When ordered ZnZr0.9375Ti0.0625N2 (Pm) is calculated with r2SCAN, harmonic, at constant volume, the Cv (r2SCAN, harmonic, T = 298 K) is 76.4 J/(mol K).